Computed values

Within OFR2, Pt$_{2}$Ni$_{3}$B$_{2}$ [C2/m] is found to have a volume of the unit cell of 145.6 Å³ and a number of atoms in the cell of 14.
Y4CI5 [C2/m] was studied in r2SCAN+rVV10, where its volume of the unit cell equals 607.6 Å³, its number of atoms in the cell equals 20 and its volume per atom equals 30.38 Å³.
TaRhCo2 [P4/mmm] was studied in PBEsol, where its volume of the unit cell equals 50.00 Å³ and its number of formula units Z equals 1.
Within r²SCAN, Fe4NiPt2 [I4/mmm] is found to have a volume of the unit cell (14 atoms) of 181.6 Å³.
Ba2YTaO6 [Fm-3m] was studied in BLYP, where its volume of the unit cell equals 635.6 Å³, its number of atoms in the cell equals 40 and its volume per atom equals 15.89 Å³.
Within r2SCAN+U+rVV10, Mg$_{2}$CoBr$_{6}$ [P-31m] is found to have a volume of the unit cell of 233.2 Å³, a number of formula units Z of 1 and a volume per atom of 25.91 Å³.
Within PET-OMat-S (machine-learned potential), Sr$_{2}$Au$_{4}$ZnAgAl$_{4}$ [C2/m] is found to have a volume of the unit cell of 513.6 Å³ and a number of atoms in the cell of 24.
Within r²SCAN, Zr$_{4}$CN$_{3}$ [P-3m1] is found to have a volume of the unit cell of 98.57 Å³ and a number of formula units Z of 1.
Sc$_{2}$Mn$_{3}$Fe [Cmcm] was studied in r²SCAN, where its volume of the unit cell equals 383.5 Å³ and its number of atoms in the cell equals 24.
Within r²SCAN, Y$_{5}$Bi$_{3}$F [P6$_{3}$/mcm] is found to have a volume of the unit cell (18 atoms) of 458.8 Å³.
AlRhO4 [I41md] was studied in r²SCAN, where its volume of the unit cell equals 231.6 Å³ and its number of atoms in the cell equals 24.
Within r²SCAN, Zr$_{4}$NiGe [I422] is found to have a volume of the unit cell (12 atoms) of 231.2 Å³.
HfSeH$_{2}$ [R3m] was studied in PET-OMAD-S (machine-learned potential), where its volume of the unit cell (hexagonal axes, Z = 3) equals 139.1 Å³ and its volume per atom equals 11.59 Å³.
Within r2SCAN+D3(BJ), Sn4S6TeSe [P1] is found to have a volume of the unit cell (12 atoms) of 303.7 Å³ and a volume per atom of 25.31 Å³.
Within PBEsol, Li$_{4}$BaZn$_{4}$ [P-3m1] is found to have a volume of the unit cell of 177.1 Å³ and a number of formula units Z of 1.
Within EAM (force field), TiTa2W [Immm] is found to have a volume of the unit cell (Z = 2) of 138.1 Å³.
W$_{3}$Ag [R-3m] was studied in MACE-MPA-0 (machine-learned potential), where its volume of the unit cell (hexagonal axes) equals 191.6 Å³ and its number of formula units Z equals 3.
Sn2NbSb(PO4)6 [R3] was studied in r2SCANh, where its volume of the unit cell (hexagonal axes) equals 1389 Å³, its number of atoms in the cell equals 102 and its volume per atom equals 13.62 Å³.
Within r2SCAN+D3(BJ), C$_{2}$H$_{6}$Cd [P2$_{1}$/c] is found to have a volume of the unit cell of 182.5 Å³ and a number of formula units Z of 2.
Rh$_{3}$F$_{4}$ [P-1] was studied in r²SCAN, where its volume of the unit cell (77 atoms) equals 944.0 Å³.
Within SevenNet-0 (machine-learned potential), Sn$_{3}$SiO$_{8}$ [C2/m] is found to have a volume of the unit cell of 272.0 Å³, a number of formula units Z of 2 and a volume per atom of 11.33 Å³.
Within HSE06+D3(BJ), ReWS$_{3}$Se [P3m1] is found to have a volume of the unit cell of 101.8 Å³ and a number of atoms in the cell of 6.
Zn$_{4}$ZrP$_{2}$As$_{2}$ [P4/mmm] was studied in r2SCAN+SOC, where its volume of the unit cell (Z = 1) equals 177.2 Å³.
Within r²SCAN, HfTiCrMn$_{3}$ [R3m] is found to have a volume of the unit cell (hexagonal axes, 18 atoms) of 266.0 Å³.